Calculated properties

compound; symmetry; system; functional; remark; result
Mg₂GeSiN₄; Pmn2₁; aluminum substituting for silicon (Al_Si); r2SCAN with HSE06 band edges; further charges may be stable; emission width at 300 K (electron capture at charge 0) 0.51 eV
Sc4In2O9; P-3c1; interstitial Sc; r2SCAN with HSE06 band edges; further charges may be stable; emission width at 300 K (hole capture at charge +2) 0.61 eV
TlLuTe₂; R3̄m; tellurium monovacancy (V_Te); r2SCAN+rVV10 with HSE06 band edges; further charges may be stable; emission width at 300 K (electron capture at charge +1) 0.30 eV
chalcopyrite GaAlP₂; -; phosphorus-on-gallium antisite (P_Ga); r2SCAN with HSE06 band edges; -; emission width at 300 K (electron capture at charge +2) 0.31 eV